First-principles data

r²SCAN gives the (001) surface of BaNdInO4 [P21/c] (ending in O over In, from the bulk band edges) (remark: 4f levels left out) a CBM depth below vacuum of 2.02 eV.
r²SCAN predicts that orthorhombic Ga9Rh4La11 [Cmmm] has a smallest gallium–gallium separation d_min of 2.76 Å, a minimum Rh–Ga interatomic distance of 2.79 Å, a minimum La–Rh interatomic distance of 2.80 Å and a minimum La–Ga interatomic distance of 3.25 Å.
r²SCAN+U gives thortveitite-type chromium(II) pyrophosphate an AFM ordering temperature (T_N) of 25 K, a mean-field transition temperature T_MF of 45 K, a Curie–Weiss temperature of -15 K, a bandwidth of the spin-wave dispersion of 6.9 meV, a maximum spin-wave velocity of 2.2 km s⁻¹ and a smallest spin wave velocity of 0.93 km s⁻¹.
r²SCAN+rVV10 predicts that non-crystalline (ZrO2)0.529(La2O3)0.191(Nb2O5)0.169(Y2O3)0.11 (remark: a learned potential made the glass; this method failed its lab check; its conductivities tend to be low) has a thermal conductivity at 300 K from Allen-Feldman theory of 0.862 W/m-K and a thermal diffusivity α at 300 K of 0.369 mm²/s.
r²SCAN+rVV10 gives triclinic C13H9IN2O6 [P-1] a hull distance of 330 meV atom⁻¹, an E_coh per atom of 5.10 eV per atom, a calculated density of 2.12 g/cm3 and an energy of formation including the spin-orbit interaction of -0.278 eV per atom.
r²SCAN predicts that orthorhombic MoYN2 [Pnma] (remark: metallic, and in good metals electrons carry most of the heat) has a ratio of bulk modulus to shear modulus of 1.52, a longitudinal sound velocity of 7.57 km s⁻¹, a speed of sound (transverse waves) of 4.48 km s⁻¹, an average speed of sound of 4.96 km s⁻¹, a Debye temperature (Θ_D) of 646 K and a theoretical minimum κ_L of 1.8 W/m-K.
r²SCAN gives tetragonal OsMg2BaH8 [P4_2/mmc] a position of the strongest infrared absorption band of 1708 cm-1, a maximum IR mode intensity of 2496 km/mol, a ΣI_IR of 11635 km/mol and a highest polar longitudinal optical phonon frequency of 1811 cm-1.
r²SCAN+rVV10 (on a learned potential's structures, which DFT didn't relax again where its forces were small, with any size correction from that potential's own relaxations) predicts that Sn5O8 [Pca21] (ion: O, by: vacancy, directions: 1) (remark: here with no correction for the supercell's size) has a migration energy for vacancy-mediated O diffusion along the most favorable pathway of 0.30 eV.